Computed values

crystal & space group & functional & remark & result \\
\hline
Hf2CGe & Imm2 & MACE-MPA-0 (machine-learned potential) & - & unit cell volume 120.3 Å³; number of atoms in the cell 8 \\
MnSn4 & I4/mmm & r²SCAN+rVV10 & - & volume of the conventional unit cell (Z = 2) 250.8 Å³; volume per atom 25.08 Å³ \\
ordered Ga0.5Al0.5P & P3m1 & GFN1-xTB (tight binding) & - & unit-cell volume 87.68 Å³; number of atoms in the cell 4; volume per atom 21.92 Å³ \\
NiRh2O4 & Fd-3m & DFT-r2SCAN & not the ground state & conventional cell volume 611.2 Å³; number of formula units Z 8 \\
MnBr2 (manganese dibromide) & P-3m1 & LAK & - & cell volume V 83.91 Å³; number of atoms in the cell 3 \\
Sc3InAl2N6 & Cm & DFT-PBEsol & - & unit cell volume (Z = 2) 251.1 Å³ \\
La2ZnO2 & I4/mmm & DFT-r2SCAN & - & cell volume V (Z = 2) 219.1 Å³ \\
TaMoCl7 & P42/mmc & r²SCAN+U & - & unit cell volume (Z = 2) 513.7 Å³ \\
LaSeCl & F-43m & DFT-PBEsol & - & cell volume V (12 atoms) 332.7 Å³ \\
Lu2Ni2Te & P-6m2 & DFT-r2SCAN & - & volume of the unit cell 105.2 Å³; number of atoms in the cell 5 \\
InAlN2 & Pmn21 & DFT-PBE & - & volume of the conventional unit cell (8 atoms) 104.4 Å³ \\
TaPt3 & Pm-3m & r²SCAN+rVV10 & - & unit cell volume 61.99 Å³; number of formula units Z 1 \\
Zr3GeS2Se6 & P1 & rev-vdW-DF2 & - & unit cell volume (Z = 1) 295.8 Å³; volume per atom 24.65 Å³ \\
Rb2LiInAs2 & Ibam & r²SCAN+rVV10 & - & unit cell volume (Z = 4) 683.8 Å³ \\
Li2ZrWO6 & R3 & DFT-PBEsol & - & volume of the unit cell (hexagonal axes, 30 atoms) 319.1 Å³ \\
stannite BeCu2SnSe4 & - & DFT-PBEsol & - & unit cell volume (16 atoms) 337.1 Å³; volume per atom 21.07 Å³ \\
CsLu(CO3)2 & R-3m & DFT-HSE06 & - & unit cell volume (hexagonal axes, 30 atoms) 475.8 Å³ \\
InGa3Sb4 & Cm & DFT (LDA) & - & cell volume V 473.7 Å³; number of atoms in the cell 16; volume per atom 29.60 Å³ \\
ReAu3AlSi & P21/m & DFT-r2SCAN & - & volume of the unit cell 567.0 Å³; number of atoms in the cell 36; volume per atom 15.75 Å³ \\
InAlP2 & Pmn21 & PET-OMAD-S (machine-learned potential) & - & volume of the conventional unit cell 182.1 Å³; number of formula units Z 2 \\
Nb3Se2Te4 & P3m1 & optB88-vdW & - & unit cell volume 246.3 Å³; number of atoms in the cell 9; volume per atom 27.37 Å³ \\
Mg5InAl & P4/mmm & DFT-r2SCAN & - & unit cell volume (7 atoms) 162.4 Å³ \\
BC8 elemental silicon & - & GFN1-xTB (tight binding) & - & unit cell volume (16 atoms) 322.5 Å³ \\
CuHfVO5 & P21/c & DFT-r2SCAN & - & unit-cell volume 341.8 Å³; number of formula units Z 4 \\